ZnSc2O4 spinel (at 600 K) was studied in r2SCAN meta-GGA, where its lattice thermal conductivity equals 7.0 W/(m K), its isotopically pure lattice thermal conductivity equals 7.0 W/(m K), its lattice thermal conductivity in 100 nm grains equals 4.8 W/(m K), its lattice thermal diffusivity equals 2.1 mm²/s, its isochoric heat capacity equals 3.26 MJ/(m³ K) and its heat capacity weighted anharmonic linewidth percent of frequency equals 4.1. Rh2PdSi3 (P212121) was studied in r2SCAN meta-GGA, where its volume equals 14 Å³/atom. SrLa5Te8 (I-4) was studied in r2SCAN+rVV10, where its field gradient Vzz (Sr) equals 2.63 ×10²¹ V/m², its field gradient's asymmetry (Sr) equals 0.00, its quadrupole coupling size (Sr) equals 19.4 MHz and its highest NQR line (Sr) equals 3.23 MHz. Within r2SCAN meta-GGA, tetragonal Ba2RhO4 (barium rhodium oxide) (I4/mmm) is found to have a log moment slope with log volume of 0.06 and a hydrostatic bulk modulus of 118 GPa. Within r2SCAN meta-GGA, monoclinic K2CaP2O7 (P2_1/c) is found to have a bulk modulus of 47 GPa. Within DFT-LDA, hexagonal Nb-Ir-Co compound NbIrCo (P6_3/mmc) is found to have a density of states within about 0.2 eV of the Fermi level of 0.780 states/eV per atom. LiCuO2 (C2/m) was studied in r2SCAN meta-GGA, where its strongest infrared line equals 600 cm-1, its strongest infrared line's intensity equals 1191 km/mol, its total infrared intensity equals 2355 km/mol and its highest polar longitudinal frequency equals 727 cm-1. WTeBr9 (P21/m) was studied in r2SCAN+U+rVV10, where its electrons per atom (filled shells, W 5d) equals 4.3, its electrons per atom (filled shells, Te 5s) equals 1.9, its band centre from the valence band top (filled shells, Te 5s) equals -11.52 eV, its electrons per atom (filled shells, Te 5p) equals 2.9, its electrons per atom (filled shells, Br 4p) equals 5.2 and its band centre from the valence band top (filled shells, Br 4p) equals -2.22 eV.